Calculated properties

Compound; Symmetry; System; Method; Remark; Result
MoSn15Ge16Si31As; P1; (010) surface; DFT-r2SCAN; may be polar; specific surface energy 1.03 J/m^2
HgCd4O5; I4/m; -; DFT-r2SCAN; -; "reflectance at a wavelength of 450 nm 23 %; reflectance at a wavelength of 550 nm 23 %; reflectance at a wavelength of 633 nm 24 %; reflectance at a wavelength of 650 nm 24 %"
monoclinic ZnHg2Tl2S4; C2/c; carriers: holes, per-atom: 0.05; DFT-r2SCAN; -; "superconducting critical temperature Tc at a hole concentration of 0.05 per atom in r2SCAN 3.6 K; Tc (anisotropic, r2SCAN, 0.05 holes/atom) 3.7 K; λ (r2SCAN, 0.05 holes/atom) 0.91; r2SCAN logarithmically averaged phonon energy ħω_log at a doping of 0.05 holes per atom 5.7 meV"
amorphous SiO2/predominantly crystalline HfO2 with an oxide layer of 75% boron and 25% niobium; -; -; DFT-r2SCAN; a learned potential made the glass; "ΔVth -0.099 V; thickness added by the inserted layer 2.478 Å; ΔE per cation vs. crystalline oxide 0.117 eV"
cubic MoAl6Cd4O16; I-43m; -; DFT-r2SCAN; signs depend on the cell's orientation; optical-phonon contribution to the Pockels tensor element r41 0.21 pm/V
C2/m Al2O3(100) on F-43m GaSb(110); -; -; r2SCAN+rVV10; -; "ideal work of separation 0.23 J/m^2; shortest interatomic distance across the interface 3.26 Å; dipole-induced potential shift at the interface -0.01 eV"
cristobalite-like GeSe2; I-42d; -; r2SCAN+rVV10; -; "EFG Vzz (Ge) 1.57 ×10²¹ V/m²; EFG asymmetry (Ge) 0.00; magnitude of the Ge quadrupole coupling constant 7.42 MHz; highest Ge NQR frequency 1.24 MHz; EFG Vzz (Se) -41.7 ×10²¹ V/m²; EFG asymmetry (Se) 0.47"
cubic AlPt4Li3; Im-3m; -; DFT-r2SCAN; -; "shear modulus of elasticity 69 GPa; E-modulus 180 GPa"